We ran HSE on SnIr3Te5 in No. 10 and found that its calculated band gap in the presence of spin-orbit coupling is 0.00 eV.